Calculated properties

When Ti4NbC4N (R-3m) (temperature: 300) is calculated with self-consistent phonons (a learned potential corrected by PBEsol, on DFT's structure as the potential relaxed it when warm), the vibrational entropy at 300 K (SCPH, PBEsol-corrected ML potential) is 137 J/(mol K) and the lowest dynamically stable temperature from SCPH with a PBEsol-corrected potential is 0.0 K. When Cs3NaTe2 (Cmcm) (temperature: 300) is calculated with self-consistent phonons (a learned potential corrected by PBEsol, on DFT's structure as the potential relaxed it when warm), the vibrational entropy at 300 K (SCPH, PBEsol-corrected ML potential) is 340.8 J/(mol K) and the lowest dynamically stable temperature from SCPH with a PBEsol-corrected potential is 0.0 K. When Ba2NF (P-3m1) (temperature: 300) is calculated with self-consistent phonons (a learned potential corrected by PBEsol, on DFT's structure as the potential relaxed it when warm), the vibrational entropy at 300 K (SCPH, PBEsol-corrected ML potential) is 146.4 J/(mol K) and the lowest dynamically stable temperature from SCPH with a PBEsol-corrected potential is 0.0 K. As measured, KN3 (I4/mcm) has a standard entropy of 85.98 J/(mol K) (tetragonal F5_2 type, 298 K). We ran self-consistent phonons (a learned potential corrected by PBEsol, on DFT's structure as the potential relaxed it when warm) on tetragonal potassium azide (KN3) (temperature: 300) and found that its vibrational entropy at 300 K (SCPH, PBEsol-corrected ML potential) is 104.0 J/(mol K) and its lowest dynamically stable temperature from SCPH with a PBEsol-corrected potential is 0.0 K. We ran self-consistent phonons (a learned potential corrected by PBEsol, on DFT's structure as the potential relaxed it when warm) on AgCaCl₃ (No. 167) (temperature: 300) and found that its vibrational entropy at 300 K (SCPH, PBEsol-corrected ML potential) is 213.0 J/(mol K). When actinium chloride (AcCl3) (No. 176) (temperature: 300) is calculated with self-consistent phonons (a learned potential corrected by PBEsol, on DFT's structure as the potential relaxed it when warm), the vibrational entropy at 300 K (SCPH, PBEsol-corrected ML potential) is 146.8 J/(mol K) and the lowest dynamically stable temperature from SCPH with a PBEsol-corrected potential is 0.0 K. We ran self-consistent phonons (a learned potential corrected by PBEsol, on DFT's structure as the potential relaxed it when warm) on WYN₃ (No. 40) (temperature: 300) and found that its vibrational entropy at 300 K (SCPH, PBEsol-corrected ML potential) is 91.5 J/(mol K) and its lowest dynamically stable temperature from SCPH with a PBEsol-corrected potential is 0.0 K.